Computed values

Crystal & Space group & Functional & Bulk modulus [GPa] \\
\hline
C$_{22}$H$_{16}$N$_{2}$O$_{2}$ & #2 & r2SCAN+rVV10 & 18 \\
C8H13N3O5 & P21 & r2SCAN+rVV10 & 12 \\